Calculated properties

| compound | case | theory | remark | electronic dielectric constant |
|---|---|---|---|---|
| monoclinic bismuth iron molybdate | at the r2SCAN geometry | DFT-HSE06 | on the structure from r²SCAN | 5.10 |